Calculated properties

According to r2SCAN meta-GGA, Bi(SeO3)Br [P212121] has a nearest-neighbour Se–O distance of 1.71 Å, a nearest-neighbour Bi–O distance of 2.18 Å and a nearest-neighbour Bi–Br distance of 2.86 Å.
According to r2SCAN+rVV10, monoclinic Ba4AgInSe6 [P2_1/c] has a zz component of the Ag electric-field-gradient tensor in its principal axis system of -4.55 ×10²¹ V/m², an Ag quadrupolar asymmetry parameter η_Q of 0.28, a zz component of the In electric-field-gradient tensor in its principal axis system of 1.26 ×10²¹ V/m², an In quadrupolar asymmetry parameter η_Q of 0.96, an abs(C_Q) for In of 23.4 MHz and a highest nuclear quadrupole resonance frequency of indium of 3.60 MHz.
At the PBEsol+SOC level, HfScCu [I4mm] shows a mean density of states in a window of roughly ±0.2 eV centred on E_F of 1.364 states/eV per atom and a mean Fermi velocity ⟨v_F⟩ of 2.147 10⁵ m/s.
According to r2SCAN+rVV10, CsAgPuS3 [Cmcm] has a formation energy from the elements of -1.44 eV per atom.
At the r2SCAN+rVV10 level, trigonal Sn6SSeTe4 [P3m1] (on the lattice of Ge6SSeTe4) (remark: doubtful) shows a mean density of states in a window of roughly ±0.4 eV centred on E_F of 0.175 states/eV per atom.
At the r2SCAN meta-GGA level, tetragonal Y4Mg5Zr [P4/mmm] (remark: metallic, and in good metals electrons carry most of the heat) shows a Pugh's ductility index (B/G) of 1.76, a longitudinal sound velocity of 4.86 km s⁻¹, a v_t of 2.76 km s⁻¹, an average speed of sound of 3.07 km s⁻¹, a Debye temperature (Θ_D) of 307 K and a κ_L,min of 0.65 W m-1 K-1.
According to r2SCAN meta-GGA, monoclinic Sr2PtGe2 [C2/m] has a reflectance dip wavelength of 620 nm and a reflectance R(λ_dip) of 38 %.
At the r2SCAN meta-GGA level, cubic MgNiRhZn [F-43m] shows a ħω_p (intraband, unscreened) of 5.40 eV, a lowest volume plasmon energy E_p of 15.45 eV, a LSPR quality factor −ε′/ε″ (λ = 633 nm) of 0.32, a fraction of incident sunlight absorbed by an opaque specimen of 39 %, a VLT (10 nm film) of 26 % and a mean imaginary part of the interband dielectric function from 800 to 2500 nm of 26.
At the r2SCAN meta-GGA level, tetragonal La5InSn2 [I4/mcm] shows a μ_0M_s of 0.081 T and a Fermi-level spin polarization of 49 %.
At the r2SCAN meta-GGA level, Sc2Zr3Fe2 [C2/m] (at 300 K) shows a median free path of the heat carriers of 15 nm, a median group velocity v_g of the heat carriers of 2.1 km s⁻¹ and a median heat-carrier lifetime of 7.1 ps.
At the r2SCAN meta-GGA level, monoclinic Sr3TaO6 [P2_1/c] shows a zz component of the Ta electric-field-gradient tensor in its principal axis system of -9.26 ×10²¹ V/m², a Ta quadrupolar asymmetry parameter η_Q of 0.91, an abs(C_Q) for Ta of 710 MHz and a highest nuclear quadrupole resonance frequency of tantalum of 139 MHz.
At the r2SCAN meta-GGA level, TaW2Mo [Imm2] shows a Ta 5d projected DOS at the Fermi level (states/eV per Ta atom) of 0.28, a W 5d projected DOS at the Fermi level (states/eV per W atom) of 0.27 and a Mo 4d projected DOS at the Fermi level (states/eV per Mo atom) of 0.31.
According to r2SCAN+rVV10, Dy2O3(110) (Ia-3) with a ZrH2(101) (I4/mmm) overlayer (remark: this method failed a lab check: work of separation) has an ideal work of separation (W_sep) of 1.10 J/m^2.
At the r2SCAN+rVV10 level, Ca5MgCl12 [C2/m] shows a volume of 26.5 Å3/atom.
At the r2SCAN+rVV10 level, RuAs2(001) (Pnnm) with a TiSi(001) (Pnma) overlayer shows a closest atomic contact across the interface of 2.28 Å and a potential step due to the interface dipole of -0.75 eV.
According to r2SCAN meta-GGA, cubic MnCoRuAl [F-43m] has a Re(ε) at 633 nm of 15 and an ε_2 at 633 nm of 26.